Calculated properties

RbAu3Se2 (space group P-3m1) was studied in r2SCANh, where its magnetic moment equals 0.00 μB per formula unit.
tetragonal AuPd$_{2}$Y (space group P4/mmm) was studied in DFT (r2SCAN), where its magnetic moment equals 0.00 μB/formula unit.
tetragonal CoCrPPt$_{4}$ (space group P4/mmm) was studied in r2SCAN+rVV10 (remark: another spin order may be lower), where its total spin moment per formula unit equals 5.25 μB.
orthorhombic calcium tin oxide was studied in r2SCAN+rVV10, where its magnetic moment per formula unit equals 0.00 μB.
BaMn2Nb2O9 (space group Cmc21) was studied in DFT (r2SCAN) (remark: another spin order may be lower), where its total spin moment equals 8.01 μB per formula unit.
MnFeO3 (space group Cm) was studied in DFT (r2SCAN), where its magnetic moment equals 0.33 μB per formula unit.
Within HSEsol, rock-salt PbSe (space group Fm-3m) is found to have a total magnetic moment of 0.00 μB per formula unit.
hexagonal AlCr$_{4}$N$_{3}$ (space group P6$_{3}$/mmc) was studied in DFT (LDA) (remark: another spin order may be lower), where its total spin moment equals 5.02 μB/formula unit.
tetragonal Fe$_{3}$Ir$_{3}$Mn$_{2}$Pb$_{2}$Ti$_{8}$ (space group I4/mmm) was studied in DFT (r2SCAN), where its magnetic moment equals 7.60 μB per formula unit.
Within r2SCAN+U, Li2V(PO4)F2 (space group Pnma) (remark: the magnetic order is undecided) is found to have a total magnetic moment per formula unit of 2.0 μB.
tetragonal Ba$_{2}$CuO$_{7}$Si$_{2}$ (space group P-42$_{1}$m) was studied in PBEsol+SOC (remark: other calculations of this phase find no net moment), where its magnetic moment equals 0.99 μB per formula unit.
NaGd2Te3 (space group C2/m) was studied in DFT (r2SCAN), where its M$_{tot}$ per f.u. equals 0.00 Bohr magnetons.
orthorhombic calcium tantalum oxynitride (CaTaO$_{2}$N) (space group P2$_{1}$2$_{1}$2$_{1}$) was studied in r2SCAN+rVV10, where its magnetic moment equals 0.00 μB per formula unit.
Within DFT-PBEsol, tetragonal CoMn (space group P4/mmm) (remark: not the ground state; doubtful) is found to have a total spin moment of 0.77 μB/formula unit.
Within vdW-DF2, hexagonal Mo$_{3}$S$_{8}$V (space group P-6m2) is found to have a magnetic moment of 0.97 μB/formula unit.
Within DFT (r2SCAN), orthorhombic BC$_{4}$Nb$_{5}$ (space group Cmcm) is found to have a M$_{tot}$ per f.u. of 0.00 Bohr magnetons.
PrRh3Ge7 (space group R-3c) was studied in DFT (r2SCAN) (remark: 4f moments left out), where its magnetic moment equals 0.00 μB/formula unit.
Cr3O5 (space group C2/c) was studied in PBE+U, where its M$_{tot}$ per f.u. equals 8.0 Bohr magnetons.
Within r2SCAN+U, monoclinic Fe$_{2}$Ga$_{2}$O$_{8}$V (space group C2/m) is found to have a magnetic moment of 1.00 μB/formula unit.
orthorhombic Ag$_{2}$S$_{2}$SiTe (space group Imm2) was studied in r2SCAN+rVV10, where its M$_{tot}$ per f.u. equals 0.00 Bohr magnetons.
Within DFT (r2SCAN), NbMn4Al8 (space group I4/mmm) is found to have a magnetic moment per formula unit of 9.72 μB.
Within DFT (r2SCAN), GdMoGe (space group P4/nmm) is found to have a net moment of 7.55 μB/formula unit.
Within r2SCAN+rVV10, orthorhombic AlNaTe$_{2}$ (space group Fdd2) is found to have a net moment of 0.00 μB/formula unit.
Within hybrid DFT (HSE06), LiZn6Al17Te32 (space group P-4) is found to have a M$_{tot}$ per f.u. of 0.00 Bohr magnetons.